orthorhombic Ir2TaTi3 (Cmmm, No. 65) by DFT-r2SCAN -> unit cell volume 184.7 Å³, number of formula units Z 2
orthorhombic Ge2Sn2STe3 (Pmmm, No. 47) by DFT-PBEsol -> cell volume V 212.4 Å³, number of formula units Z 1, volume per atom 26.55 Å³
cubic VSi (P2_13, No. 198) by DFT-PBEsol -> unit cell volume 103.4 Å³, number of atoms in the cell 8
hexagonal Sn2Cr6TaGe4 (P6/mmm, No. 191) by DFT-PBE -> unit cell volume (13 atoms) 195.0 Å³, volume per atom 15.00 Å³
tetragonal PdCo5Mn4 (P4/mmm, No. 123) by DFT-PBEsol -> cell volume V (10 atoms) 113.3 Å³, volume per atom 11.33 Å³
Ba8HfTi7O24 (I4mm) by DFT-HSE06 -> unit cell volume (80 atoms) 1045 Å³, volume per atom 13.06 Å³
hexagonal Co3SnGe2 (P6/mmm, No. 191) by DFT (LDA) -> unit-cell volume (6 atoms) 83.23 Å³, volume per atom 13.87 Å³
Fe2P-type Pt2Ge by RPBE -> unit cell volume (Z = 3) 145.4 Å³, volume per atom 16.16 Å³
orthorhombic CuBa2O2ClBr (Fmm2, No. 42) by MACE-MPA-0 (machine-learned potential) -> conventional cell volume (Z = 4) 627.6 Å³
orthorhombic RuMg2H4 (Cmcm, No. 63) by r2SCANh -> unit-cell volume 277.5 Å³, number of formula units Z 4, volume per atom 9.910 Å³
Cs3NbSe3Te (R3m) by DFT-r2SCAN -> unit cell volume (hexagonal axes, 24 atoms) 1020 Å³
tetragonal BaSe2Te (P-42_1m, No. 113) by DFT-HSE06 -> unit cell volume 240.3 Å³, number of atoms in the cell 8, volume per atom 30.03 Å³
trigonal Sn4CuAuCo2 (P-3m1, No. 164) by DFT-PBEsol -> unit cell volume 144.8 Å³, number of formula units Z 1, volume per atom 18.10 Å³
Sn2SiTe2SeS (Cm) by PET-OMat-S (machine-learned potential) -> cell volume (14 atoms) 506.1 Å³
YIr2GeP (I4mm) by MACE-MPA-0 (machine-learned potential) -> conventional cell volume 167.1 Å³, number of atoms in the cell 10
tetragonal AlFe2Si (P4/mmm, No. 123) by DFT-r2SCAN -> unit cell volume (Z = 1) 42.84 Å³, volume per atom 10.71 Å³
monoclinic GaB3N3As (Cm, No. 8) by PBE+D3(BJ) -> unit cell volume (Z = 2) 192.0 Å³
cubic Zn2Ge (Fm-3m, No. 225) by r2SCAN+D3(BJ)-ATM -> conventional cell volume (Z = 4) 208.6 Å³
orthorhombic Ta4Ba5O14 (Amm2, No. 38) by DFT-r2SCAN -> cell volume (Z = 2) 711.2 Å³
orthorhombic GaIn2Sb3 (Imm2, No. 44) by PBE+D3(BJ) -> conventional cell volume (Z = 2) 399.3 Å³, volume per atom 33.28 Å³
VFe2Ga (Fm-3m) by DFT-PBEsol -> unit cell volume (Z = 4) 179.8 Å³
FeVO4 (Cmcm) by PET-OMat-S (machine-learned potential) -> unit cell volume 298.6 Å³, number of atoms in the cell 24, volume per atom 12.44 Å³
trigonal V2Ta2NiCo6 (P3m1, No. 156) by DFT-r2SCAN -> unit-cell volume (Z = 1) 134.8 Å³
tetragonal Fe4Ac3LaO12 (P4/nbm, No. 125) by r2SCAN+U -> conventional cell volume (40 atoms) 502.0 Å³